Simulation summary

According to r2SCAN, Co13Pt2 [P-1, #2] has a magnetic moment of 26.33 μB/formula unit. At the HSE06 level, ZnB2O4 [I-4] shows a magnetic moment of 0.00 μB/formula unit. At the r2SCAN level, β-molybdenum digermanide shows a magnetic moment of 0.00 μB/formula unit. According to r2SCAN+U, CrIrF6 [R-3] has a magnetic moment of 3.00 μB/formula unit. According to PBE, PtSbTe [P213, #198] has a magnetic moment of 0.00 μB/formula unit. At the r2SCAN level, BaNi2Ir [R3m, #160] shows a magnetic moment of 0.74 μB/formula unit. At the HSEsol level, beta-mercury sulfide shows a magnetic moment of 0.00 μB/formula unit. According to revPBE, CaMn2O4 [C2/c] has a magnetic moment of 0.00 μB/formula unit. According to r2SCAN, SnTa2TeO10 [P1, #1] has a magnetic moment of 0.00 μB/formula unit. At the r2SCAN level, Sr3Ca2Pt4Zn2P6 [P-3m1, #164] shows a magnetic moment of 0.00 μB/formula unit. At the r2SCAN level, TiOS [P213] shows a magnetic moment of 0.00 μB/formula unit. According to optB88-vdW, FeNb2Ga2 [P4/mbm, #127] (remark: another spin order may be lower) has a magnetic moment of 2.12 μB/formula unit.